Compound, Symmetry, Method, Remark, Result, observed
Al0.7Si0.22Ti0.08O1.65 glass, -, r2SCAN+rVV10, a learned potential made the glass, density ρ 3.06 g/cm3, -
Ta0.88Zr0.12O2.44 glass, -, r2SCAN+rVV10, a learned potential made the glass, density ρ 7.349 g/cm3; modulus of elasticity in tension 95.204 GPa; cation coordination number (mean) 5.718; mean bond distance 1.977 angstrom; energy of formation -3.083 eV/atom, -
Er2MnIr3, #194, DFT-r2SCAN, -, density ρ 15.38 g/cm3; ΔE vs. competing phases -39 meV atom⁻¹; total density of states (TDOS) at E_F 0.64 per eV per atom, -
Sr2Au3GaSn4, #115, DFT-r2SCAN, -, density ρ 8.67 g/cm3, -
Ti3Bi2, R-3m, DFT-r2SCAN, -, density ρ 8.65 g/cm3, -
TiV3O8, #1, r2SCAN+U, -, density ρ 3.92 g/cm3; ΔE vs. competing phases 23 meV atom⁻¹, -
Fe3Pb2, R-3m, DFT-r2SCAN, -, density ρ 10.79 g/cm3; ΔE vs. competing phases 286 meV atom⁻¹; cohesive energy 3.64 eV/atom; total density of states (TDOS) at E_F 0.60 per eV per atom, -
CaV3O8, P21/m, r2SCAN+U, -, density ρ 3.53 g/cm3; ΔE vs. competing phases 21 meV atom⁻¹, -
ordered ZnSe0.75S0.25, #215, r2SCAN+rVV10, -, density ρ 5.09 g/cm3; ΔE vs. competing phases 7 meV atom⁻¹; cohesive energy 3.10 eV/atom, -
Bi2O2(TeO3), #39, DFT-r2SCAN, -, density ρ 7.75 g/cm3; ΔE vs. competing phases -25 meV atom⁻¹; cohesive energy 3.90 eV/atom, "density 7.78 g/cm³ (smirnite, specific gravity)"
ZnSiAsSb, #9, DFT-r2SCAN, -, density ρ 4.955 g/cm3; mean nearest-neighbor separation 2.450 angstrom; lattice constant a 8.258 angstrom; lattice constant b 8.260 angstrom; cell length c 6.990 angstrom; lattice angle β of the conventional cell 125.3 °, -
CrMo2O6, #14, r2SCAN+U, -, density ρ 5.76 g/cm3; ΔE vs. competing phases 42 meV atom⁻¹, -
Sr4AgTa3O12, #14, DFT-r2SCAN, -, density ρ 7.30 g/cm3; ΔE vs. competing phases 97 meV atom⁻¹; cohesive energy 6.39 eV/atom, -
KNa2YBr3Cl3, #1, DFT-HSE06, -, density ρ 2.743 g/cm3; mean nearest-neighbor separation 2.766 angstrom; lattice constant a 7.336 angstrom; lattice constant b 7.369 angstrom; cell length c 7.909 angstrom; average bond length from Cl to its 4 closest atoms 2.925 angstrom, -
In2O3, #12, DFT-r2SCAN, -, density ρ 6.99 g/cm3; ΔE vs. competing phases 87 meV atom⁻¹; cohesive energy 4.43 eV/atom, "In2O3 (Ia-3): cohesive energy 4.49 eV per atom; In2O3 (bixbyite, Ia-3): density 7.17 g/cm³ (theoretical (X-ray) density)"
Mo3B2, P4/mbm, DFT-r2SCAN, -, density ρ 9.05 g/cm3; ΔE vs. competing phases 21 meV atom⁻¹; cohesive energy 6.25 eV/atom; total density of states (TDOS) at E_F 0.47 per eV per atom, density 9.071 g/cm³ (X-ray density)
Sr3CaSi2O8, #15, DFT-r2SCAN, -, density ρ 4.14 g/cm3; ΔE vs. competing phases 11 meV atom⁻¹; cohesive energy 6.12 eV/atom, -
SrZr2VN5, #36, DFT-r2SCAN, -, density ρ 5.78 g/cm3; ΔE vs. competing phases 215 meV atom⁻¹; cohesive energy 5.97 eV/atom; total density of states (TDOS) at E_F 0.10 per eV per atom, -
GaSi3, #164, DFT-r2SCAN, -, density ρ 3.13 g/cm3; ΔE vs. competing phases 53 meV atom⁻¹; cohesive energy 4.16 eV/atom; total density of states (TDOS) at E_F 0.10 per eV per atom, -
Sr3La2Sb4, P41212, DFT-r2SCAN, -, density ρ 5.39 g/cm3; cohesive energy 3.93 eV/atom, -
Sc3S4, #166, DFT-r2SCAN, -, density ρ 3.01 g/cm3; ΔE vs. competing phases 114 meV atom⁻¹; cohesive energy 5.50 eV/atom; total density of states (TDOS) at E_F 0.28 per eV per atom, -
YZrAl4, #216, DFT-PBEsol, -, density ρ 4.303 g/cm3; mean nearest-neighbor separation 2.850 angstrom; lattice constant a 7.632 angstrom; average distance from the Zr site to its 16 nearest neighbors 3.199 angstrom, -
Er6Pd2Pt, P-62m, BEEF-vdW, -, density ρ 10.46 g/cm3; total density of states (TDOS) at E_F 1.07 per eV per atom, -
SrNbO3, #140, DFT-r2SCAN, -, density ρ 5.79 g/cm3, -
Y3NiAlS7, #173, DFT-r2SCAN, -, density ρ 3.92 g/cm3; ΔE vs. competing phases 4 meV atom⁻¹; cohesive energy 5.29 eV/atom, -
Ag4Cu2F9, #15, DFT-r2SCAN, -, density ρ 5.78 g/cm3, -
amorphous Si61La39 oxynitride with 30% N, -, r2SCAN+rVV10, a learned potential made the glass, density ρ 4.368 g/cm3; modulus of elasticity in tension 88.945 GPa; cation coordination number (mean) 5.141; mean bond distance 2.136 angstrom; energy of formation -2.720 eV/atom, -
glassy Co0.88Nb0.12, -, DFT-r2SCAN, a learned potential made the glass, density ρ 8.903 g/cm3; ⟨CN⟩ 12.595; mean bond distance 2.560 angstrom; energy of formation 0.090 eV/atom, -
FeNb11O12, #139, r2SCAN+U, -, density ρ 7.08 g/cm3; ΔE vs. competing phases 74 meV atom⁻¹; total density of states (TDOS) at E_F 0.32 per eV per atom, -
Lu2NO, #166, DFT-r2SCAN, -, density ρ 12.19 g/cm3; mean nearest-neighbor separation 2.331 angstrom; lattice constant a 3.316 angstrom; cell length c 16.31 angstrom; average distance from the Lu site to its 6 nearest neighbors 2.348 angstrom, -
PdIn2GeTe5, #1, r2SCAN+rVV10, -, density ρ 6.43 g/cm3; ΔE vs. competing phases 78 meV atom⁻¹; cohesive energy 3.21 eV/atom; total density of states (TDOS) at E_F 0.23 per eV per atom, -
YAg2Sb, P63/mmc, DFT-r2SCAN, -, density ρ 7.877 g/cm3; mean nearest-neighbor separation 2.864 angstrom; lattice constant a 4.692 angstrom; cell length c 9.428 angstrom; average distance from the Ag site to its 11 nearest neighbors 3.079 angstrom, -